Calculated properties

crystal, space group, theory, result
ZrTiSi2, Pmc21, GGA-PBEsol, volume of the conventional unit cell 128.0 Å³; number of formula units Z 2
PtAu, No. 123, PW91, volume of the conventional unit cell 33.67 Å³; number of formula units Z 1
Nd2O2S, No. 164, GGA-PBE, conventional cell volume 91.97 Å³; number of atoms in the cell 5
MgCdZn2Se2S2, No. 8, HSE, conventional cell volume 377.9 Å³; number of formula units Z 2
HgInSbTe, P3m1, r²SCAN, unit cell volume (Z = 1) 141.8 Å³; volume per atom 35.44 Å³
Rb2Sc2Sb2S, No. 139, PET-MAD-S 1.6 (machine-learned potential), unit-cell volume (14 atoms) 452.1 Å³; volume per atom 32.29 Å³
SrTaN2, R-3m, HISS, "cell volume V (hexagonal axes, Z = 3) 155.3 Å³"
Pb3GeO5, No. 4, GGA-PBE, cell volume (Z = 2) 331.2 Å³